First-principles data

AuRuSc2 (100) [P4/mmm], half a layer of Sc termination above RuAu by r²SCAN -> vacuum work function 3.16 eV
Hf3Si2(110)/gallium antimonide (110) by r2SCAN+rVV10 (remark: this method failed a lab check: work of separation) -> work of separation per unit area 2.52 J/m2
Bi5InSr2 [Cmmm], shear strain of +2.25% between the [100] and [010] directions by r2SCAN+SOC -> DOS near EF (about ±0.2 eV) 0.547 states/eV per atom
Ti8C5 [R-3m] by r²SCAN -> ωp (E ∥ a) 1.9 eV, plasma energy along the c axis 1.9 eV
Na3Tl3CaI8 [R-3m] by r2SCAN+rVV10 -> energy above the convex hull 24 meV per atom, cohesive energy of the solid 2.85 eV/atom, density 4.91 g/cm3, energy of formation including the spin-orbit interaction -1.186 eV/atom
YPtZn [Pnma] by r²SCAN -> width of the energy range where the principal components of Re ε differ in sign 0.00 eV, avg. Im ε_inter for λ from 800 to 2500 nm 41
F6NaPdTl2 [I4/mmm] by BEEF-vdW (remark: doubtful: it includes the strain energy of another functional's geometry) -> formation energy per atom -1.91 eV/atom
ScTaSi2O8 [I-4m2], at 600 K by r²SCAN -> frequency below which phonons contribute 50% of κL in 100 nm grains 114 cm^-1, frequency below which phonons contribute 90% of κL in 100 nm grains 399 cm^-1
Sr-åkermanite (strontium magnesium disilicate), for T = 600 K by r²SCAN -> cubic-to-harmonic force ratio in percent at classical thermal displacements 20, Γ_4ph as a percentage of Γ_total for heat-carrying phonons 18, percent of lattice heat conduction due to interband phonon tunneling 38
Li2N4NdRe [Pmn21] by r²SCAN -> m*_DOS (electrons) 1.4 mₑ, CB effective density of states at 300 K 4.3e+19 cm^-3, energy offset of the second conduction band from the first 0.07 eV, hole mass 1.1 mₑ, effective hole mass for density of states calculations 1.5 mₑ, effective density of states in the valence band at 300 K 4.5e+19 cm^-3
F8Na2Ni3 [C2/m] by r2SCAN+U -> shortest Ni–F bond length 1.98 angstrom, shortest Na–F bond length 2.24 angstrom
BaSb2 [P21/m] by r²SCAN -> volume per atom 36.2 Å3/atom